compound & space group & theory & result \\
\hline
tetragonal WO3 & P4/nmm, No. 129 & PBEsol & volume of the conventional unit cell (8 atoms) 111.8 Å³ \\
ordered Hf0.75Ti0.25O2 & Cmmm, No. 65 & RPBE & volume of the conventional unit cell 260.3 Å³; number of atoms in the cell 24 \\